Simulation summary

According to BLYP+D3, KClF$_6$ (space group R-3m) has a Debye temperature (elastic) of 337.0 K. According to a dielectric-dependent hybrid+SOC, the PbHf$_x$Ti$_{1-x}$O$_3$ (x = 0.75)/PbZr$_x$Sn$_{1-x}$O$_3$ (x = 0.5) interface on PbZr$_{0.5}$Sn$_{0.5}$O$_3$(001) (remark: this method failed a lab check: barrier for electrons) has a conduction band step from the first layer to the second layer of 0.137 eV. According to r2SCAN+U, ZnNi$_9$O$_{10}$ (space group P-1) has a C$_{24}$ of 9.2 GPa, a C$_{25}$ of -9.8 GPa, a C$_{26}$ of -11.3 GPa, a C$_{34}$ of -6.2 GPa, a C$_{35}$ of 16.9 GPa and a C$_{36}$ of -2.8 GPa. At the r2SCAN level, MnP-type MoAs shows an imaginary part of the interband dielectric function at 3 eV of 15 and an imaginary part of the interband dielectric function at 5 eV of 16.